Simulation summary

Formula  Method  Remark  Result
Cmcm YGe(001) on P63mc GaN(10-10)  r2SCAN+rVV10 with HSE06 band edges  this method failed a lab check: a barrier's change between two metals on one substrate  Schottky barrier Φn 0.93 eV; Schottky barrier Φp 2.27 eV
film of AuIn2 on 6H-SiC(000-1)  r2SCAN with HSE06 band edges  this method failed its lab check  Schottky barrier Φn 2.03 eV; Schottky barrier Φp 0.87 eV
monoclinic Zn3Mo2O9(10-2) with an orthorhombic Co2Si(100) overlayer  r2SCAN+rVV10 with HSE06 band edges  this method failed a lab check: a barrier's change between two metals on one substrate  Schottky barrier Φn 1.52 eV; Schottky barrier Φp 2.88 eV
K-terminated KMgF3(001) (cubic perovskite structure) covered by Cu3Au(111)  r2SCAN+rVV10 with HSE06 band edges  -  Schottky barrier Φn 5.43 eV
orthorhombic Y3GaO6(110) with a fcc Pd(111) overlayer  r2SCAN+rVV10 with HSE06 band edges  this method failed a lab check: a barrier's change between two metals on one substrate  Schottky barrier Φn 2.76 eV; Schottky barrier Φp 2.68 eV
film of VNi3 on H-terminated diamond(100)  r2SCAN with HSE06 band edges  this method failed its lab check  Schottky barrier Φn 4.40 eV; Schottky barrier Φp 0.89 eV
P63/mmc Co(0001) on P63/mmc WS2(0001)  r2SCAN+rVV10 with HSE06 band edges  this method failed a lab check: a barrier's change between two metals on one substrate  Schottky barrier Φn 0.65 eV; Schottky barrier Φp 0.86 eV
Pm-3m TmAu(100) on Pc Ag2ZnSiO4(010)  r2SCAN+rVV10 with HSE06 band edges  this method failed a lab check: a barrier's change between two metals on one substrate; 4f levels left out  Schottky barrier Φn 0.22 eV; Schottky barrier Φp 1.96 eV
Pmmn CuTe(001) on Pnma LaLuO3(111)  r2SCAN+rVV10 with HSE06 band edges  this method failed a lab check: a barrier's change between two metals on one substrate  Schottky barrier Φn 5.34 eV; Schottky barrier Φp 1.21 eV
film of Nb5Sb4 on β-Ga2O3(001)  r2SCAN with HSE06 band edges  this method failed its lab check  Schottky barrier Φn 0.39 eV; Schottky barrier Φp 3.80 eV
Al2O3(0001) (corundum structure) covered by RuAl(110)  r2SCAN+rVV10 with HSE06 band edges  -  Schottky barrier Φn 5.07 eV
rhombohedral Ga3PO7(11-20) with a cubic TaC(100) overlayer  r2SCAN+rVV10 with HSE06 band edges  this method failed a lab check: a barrier's change between two metals on one substrate  Schottky barrier Φn 1.53 eV; Schottky barrier Φp 3.94 eV